First-principles data

## Ti6Ru7Al16 (space group Fm-3m), (110) surface plane, outermost layer 2 Al, subsurface 2 Ti, 2 Al and 4 Ru and, on the other side, outermost layer Ti2Ru3Al8, subsurface 2 Al
r²SCAN results
mean specific surface energy: 1.91 J/m2
mean direction-averaged surface stress (tensile positive): 1.8 N/m

## Na4OsH6 (space group R-3c)
r²SCAN results
enthalpy of formation: -0.33 eV per atom

## NaZnP (space group P4/nmm), missing Na atom (v_Na), in the growth environment that most promotes this defect
r2SCAN with HSE06 band edges results
E_f(q = 0, EF = E_VBM): 0.98 eV
E_f(q = -1, EF = E_VBM): 1.02 eV

## CaIrAl (space group Pnma)
r²SCAN results
closest Ir–Al contact distance: 2.55 Å
closest Ca–Ir contact distance: 2.97 Å